[HSE06] Ba2IrPt3Ge4 [P-4m2], neutral Ba interstitial, 30-atom cell: density of states within about 0.4 eV of the Fermi level = 0.328 states/eV per atom
[BEEF-vdW] Cu2PbSeTe2 [Cmc21, #36]: density of states within about 0.4 eV of the Fermi level = 0.663 states/eV per atom
[PBEsol] Fe3GaTa2 [P63/mmc, #194]: density of states within about 0.4 eV of the Fermi level = 0.886 states/eV per atom, spin polarisation near the Fermi level = 6.03 %, largest spin moment on one atom = 1.558 μB
[OFR2] SbSe4Te [P2/m, #10]: density of states within about 0.4 eV of the Fermi level = 0.361 states/eV per atom
[HSE06] IrLaPt3Rh [Imma, #74]: density of states within about 0.4 eV of the Fermi level = 0.510 states/eV per atom
[r2SCAN] PdPt3Si4 [P-1]: density of states within about 0.4 eV of the Fermi level = 0.233 states/eV per atom, energy relative to the Pm order = -2.790 meV/atom
[HSE06] GeIrNi2 [P4/mmm, #123]: density of states within about 0.4 eV of the Fermi level = 0.463 states/eV per atom
[r2SCAN] AgBaGaMg [R3m, #160]: density of states within about 0.4 eV of the Fermi level = 0.584 states/eV per atom
[r2SCAN+rVV10+SOC] Y8PtGe3Te4 [R-3m]: density of states within about 0.4 eV of the Fermi level = 0.373 states/eV per atom
[LDA] As3O10Sn2 [Cm, #8], using the Sn2P3O10 cell parameters: density of states within about 0.4 eV of the Fermi level = 0.186 states/eV per atom
[HISS] HfNi2Si2 [I4/mmm], In substituting for Si, 1 in 10: density of states within about 0.4 eV of the Fermi level = 0.347 states/eV per atom
[GFN1-xTB (tight binding)] Se2Ti [Pbcn, #60], (001)-plane biaxial strain: -1.6% (remark: doubtful: it relaxed to a cell whose proportions differ from the given one's by over 8%): density of states within about 0.4 eV of the Fermi level = 1.720 states/eV per atom, energy relative to the unstrained cell = 5.126 meV/atom, mean in-plane stress, positive in tension = -2.115 GPa
[PBEsol] IrP [Pnma, #62]: density of states within about 0.4 eV of the Fermi level = 0.365 states/eV per atom
[PBEsol] BCaNRu [P4/nmm, #129]: density of states within about 0.4 eV of the Fermi level = 0.517 states/eV per atom
[LDA] CuGe4Ni3Y2 [P-4m2, #115], Pb substitutional on Ge (site 2 of 3), 1 of 12 replaced: density of states within about 0.4 eV of the Fermi level = 0.472 states/eV per atom
[HISS] TiAg2Al9 [P4/mmm]: density of states within about 0.4 eV of the Fermi level = 0.325 states/eV per atom
[HSE06] CuLa2Mg4Pt [Amm2, #38], neutral La on the Mg site (next to 2 Cu, 5 La, 4 Mg and 1 Pt), supercell of 32 atoms: density of states within about 0.4 eV of the Fermi level = 0.528 states/eV per atom
[r2SCAN] linzhiite (FeSi2), Co substitutional on Fe, 12.5% Co-doped: density of states within about 0.4 eV of the Fermi level = 0.289 states/eV per atom, spin polarisation near the Fermi level = 49.87 %, largest spin moment on one atom = 0.694 μB
[r2SCAN] Al5Mo [P6322, #182], vanadium substitutional on Mo, 1 of 6 replaced: density of states within about 0.4 eV of the Fermi level = 0.209 states/eV per atom
[HSE06] Ca2Pt3Sb [R-3m, #166]: density of states within about 0.4 eV of the Fermi level = 0.351 states/eV per atom
[vdW-DF-cx] orthorhombic GeNi (010) [Pnma, #62], 3.4 Å thin film: density of states within about 0.4 eV of the Fermi level = 0.729 states/eV per atom
[PBEsol] La2Co5B4 [Fmmm], Fe substituting for Co (site 2 of 3), 1 in 15: density of states within about 0.4 eV of the Fermi level = 0.444 states/eV per atom
[rVV10] Nb2Pt2Se5Te3 [P3m1]: density of states within about 0.4 eV of the Fermi level = 0.502 states/eV per atom
[AM05] Cu3GeMg2 [P63/mmc, #194]: density of states within about 0.4 eV of the Fermi level = 0.215 states/eV per atom